Simulation summary

| Crystal | Symmetry | Theory | Result |
|---|---|---|---|
| Hf3Fe2Ru | P4/mmm | r2SCAN | average Hf Bader charge 1.37 e; average Fe Bader charge -1.25 e; average Ru Bader charge -1.61 e |
| Mn3Ni | Fm-3m, No. 225 | r2SCAN | average Mn Bader charge 0.26 e; average Ni Bader charge -0.77 e |
| LaCoN3 | Cmmm, No. 65 | r2SCAN | average La Bader charge 1.85 e; average Co Bader charge 0.78 e; average N Bader charge -0.88 e |
| In2Ga7Sn | Cmmm, No. 65 | r2SCAN | average In Bader charge 0.21 e; average Ga Bader charge -0.06 e; average Sn Bader charge -0.02 e |
| Ca2Rh4PtSb3 | P-4m2 | r2SCAN | average Ca Bader charge 1.45 e; average Rh Bader charge -0.67 e; average Pt Bader charge -0.70 e; average Sb Bader charge 0.16 e |
| C2H11N9O8 | Cc | r²SCAN+rVV10 | average C Bader charge 1.83 e; average H Bader charge 0.52 e; average O Bader charge -0.55 e; average N Bader charge -0.55 e |
| PaPdCu4 | F-43m, No. 216 | r2SCAN | average Pa Bader charge 1.62 e; average Pd Bader charge -0.67 e; average Cu Bader charge -0.24 e |
| aluminum selenide | P2_1/c, No. 14 | r²SCAN+rVV10 | average Al Bader charge 2.22 e; average Se Bader charge -1.48 e |
| BaSn2O3 | C2/c, No. 15 | r2SCAN | average Ba Bader charge 1.60 e; average Sn Bader charge 1.26 e; average O Bader charge -1.37 e |
| SrAuAl6 | P4/mmm, No. 123 | r2SCAN | average Sr Bader charge 1.31 e; average Au Bader charge -3.61 e; average Al Bader charge 0.38 e |
| LiRh2Ge | Fm-3m | r2SCAN | average Li Bader charge 0.84 e; average Rh Bader charge -0.60 e; average Ge Bader charge 0.36 e |
| CaYPtCu | F-43m, No. 216 | r2SCAN | average Ca Bader charge 1.31 e; average Y Bader charge 1.65 e; average Pt Bader charge -2.01 e; average Cu Bader charge -0.96 e |
| Rb2Na2CmO4 | C2/m, No. 12 | r2SCAN | average Rb Bader charge 0.79 e; average Na Bader charge 0.84 e; average QTAIM charge on Cm 2.19 e; average O Bader charge -1.37 e |
| Tl2Np2HfS6 | C2/m, No. 12 | r²SCAN+rVV10 | average Tl Bader charge 0.63 e; average Np Bader charge 1.88 e; average Hf Bader charge 2.22 e; average S Bader charge -1.21 e |
| Sr2NiPd3Ga4 | P-4m2, No. 115 | r2SCAN | average Sr Bader charge 1.41 e; average Ni Bader charge -0.44 e; average Pd Bader charge -0.97 e; average Ga Bader charge 0.14 e |
| Ba5SnCl5 | C2/m, No. 12 | r²SCAN+rVV10 | average Ba Bader charge 1.32 e; average Sn Bader charge -2.13 e; average Cl Bader charge -0.90 e |
| Ni2CuZn5 | I4/mmm, No. 139 | r2SCAN | average Ni Bader charge -0.26 e; average Cu Bader charge -0.14 e; average Zn Bader charge 0.13 e |
| C8H18Cl2Cu2S2 | P2_1/c, No. 14 | r²SCAN+rVV10 | average Cu Bader charge 0.58 e; average C Bader charge -0.05 e; average H Bader charge 0.04 e; average S Bader charge -0.07 e; average Cl Bader charge -0.69 e |
| Ca3ScIn4 | P4/mmm | r2SCAN | average Ca Bader charge 1.30 e; average Sc Bader charge 1.36 e; average In Bader charge -1.32 e |
| Sr6Pd2Pt | Pnnm, No. 58 | r2SCAN | average Sr Bader charge 1.07 e; average Pd Bader charge -2.14 e; average Pt Bader charge -2.16 e |
| LaNd5N6 | C2/m, No. 12 | r2SCAN | average La Bader charge 1.79 e; average Nd Bader charge 1.85 e; average N Bader charge -1.84 e |
| NbMnRh6 | P4/mmm | r2SCAN | average Nb Bader charge 1.52 e; average Mn Bader charge 0.91 e; average Rh Bader charge -0.41 e |
| LiPu2Cl8 | C2/m, No. 12 | r²SCAN+rVV10 | average Li Bader charge 0.91 e; average Pu Bader charge 2.18 e; average Cl Bader charge -0.66 e |
| Ag2ScAlSe4 | Pmn2_1, No. 31 | r²SCAN+rVV10 | average Ag Bader charge 0.33 e; average Sc Bader charge 1.78 e; average Al Bader charge 2.23 e; average Se Bader charge -1.17 e |